DFT results

Calculations on Mg2AgInSe4 (Cm) with Hartree-Fock yield a unit cell volume (16 atoms) of 469.6 Å³ and a volume per atom of 29.35 Å³.
Calculations on LuOs2Be4 (P4_2/mnm) with r²SCAN yield a unit cell volume (Z = 2) of 174.7 Å³.